Ba$_2$TaMoN$_5$ (Cmc2$_1$); r²SCAN; effective mass of electrons 1.40 m_e
Zr$_2$Ni$_2$GaBi (I-42d); r²SCAN; static relative permittivity 26
MgBeS$_2$ (I-42d), n-type carriers; HSE06+SOC; peak τ-scaled power factor σS²/τ at 300 K under the constraint abs(S) ≥ 100 μV K⁻¹ 2.7 ×10¹⁰ W/(m K² s); peak τ-scaled power factor σS²/τ at 600 K under the constraint abs(S) ≥ 100 μV K⁻¹ 7.5 ×10¹⁰ W/(m K² s); peak τ-scaled power factor σS²/τ at 900 K under the constraint abs(S) ≥ 100 μV K⁻¹ 23 ×10¹⁰ W/(m K² s)
CsRbCaFI3 (Imm2); DD-RSH-CAM; computed bandgap energy 6.1 eV
Ta$_4$NiGa (P4/mcc); r²SCAN; shear modulus 133 GPa; elastic modulus 330 GPa; Poisson's ratio ν 0.24; crystallographic density D$_x$ 14.6 g cm⁻³; B 214 GPa; universal elastic anisotropy (A$_U$) 0.05
K$_3$Rh$_2$IrSe$_6$ (C2/m); r²SCAN; electron effective mass m$_n$* (density of states) 1.3 m_e; CB effective density of states at 300 K 3.9e+19 per cm³; energy separation between the two lowest conduction bands 0.18 eV; effective mass (holes) 1.2 m_e; valence band DOS mass 5.0 m_e; effective density of states in the valence band at 300 K 2.8e+20 per cm³
BaTiRuO$_6$ (P312), (0001) facet, terminated by half a layer of Ba over 3 O; r²SCAN; out-of-plane displacement of outer barium atoms (positive away from the slab centre) -0.52 Å
Ga2SbSe (P4/mmm); GGA-PBEsol; wavenumber of the lowest-lying optical phonon at the Brillouin zone centre (negative if imaginary) -58.76 cm^-1
C$_{15}$H$_{17}$NO$_4$ (P-1); r2SCAN+rVV10; effective mass of electrons 6.70 m_e
AlVSbO$_6$ (P4$_2$nm); r2SCAN+U; net magnetization 0.0 μ_B/atom
NaAg2ScCl6 (R3); GGA-PBEsol; wavenumber of the lowest-lying optical phonon at the Brillouin zone centre (negative if imaginary) 36.39 cm^-1; direction-averaged optical dielectric constant 3.892; mean long-wavelength refractive index 1.973; optical anisotropy Δn (n$_e$ − n$_o$) -0.033
PbSn3Te4 (Pm-3m), (210) surface; r2SCAN+rVV10; E$_{surf}$ 0.4 J/m²
wolframite-type MgWO4 (P2/c), O 1s core level, reference: IrO2, in space group 136; r²SCAN; binding energy E$_B$ (E$_{VBM}$ = 0) 528.10 eV; XPS chemical shift -1.90 eV; initial-state core-level shift -3.47 eV; relaxation contribution to the binding energy shift 1.57 eV
Sc$_4$SiN$_2$S (P-6m2); r²SCAN; mean ε2 over 800–2500 nm (interband only, no Drude term) 21
Sr6P3N (R-3); r2SCAN+SOC (remark: The undoped crystal's own electrons and holes change the coefficient by 10 μV/K or more up to 10¹⁸ per cm³ at 900 K, and the second set's often at heavier doping and lower temperature too. Those values hang on the gap, and on giving electrons and holes the same relaxation time. r2SCAN usually makes a gap too narrow; The holes are so heavy that they may hop rather than move in bands, which the calculation assumes); intrinsic electrical conductivity divided by the relaxation time at 900 K 0.0091 ×10¹⁸ per Ω m s
GeAs$_2$O$_4$ (P2$_1$/c), point defect F$_\text{O}$, site 4e at 0.17 0.7 0.52, in the growth that favours it most; r2SCAN with HSE06 band edges (remark: further charges may be stable); ΔE$_f$(q = +1) with the Fermi energy at the VBM -0.65 eV; ΔE$_f$(q = 0) with the Fermi energy at the VBM 1.17 eV; ΔE$_f$(q = -1) with the Fermi energy at the VBM 3.62 eV